Simulation summary

compound & space group & functional & energy above hull [meV/atom] & cohesive energy [eV/atom] & states at Fermi level [per eV per atom] & unenhanced Sommerfeld coefficient [mJ/(mol K²)] & density [g/cm³] \\
\hline
Ga$_{12}$Fe$_7$ & P$\bar{1}$ & DFT (r2SCAN) & 50 & 3.57 & 0.41 & 18.2 & 7.64 \\